According to DFT (r2SCAN), ErLi₃Pm₂Se₆ in C2/m has a nearest neighbours (Li–Se) of 2.81 Å, a nearest neighbours (Er–Se) of 2.84 Å and a nearest neighbours (Pm–Se) of 2.92 Å.
At the r2SCAN+rVV10 level, Br₆InKZr in P3̄1c shows an energy above hull of 51 meV/atom, a cohesive energy of 3.53 eV/atom and a density of 3.74 g/cm³.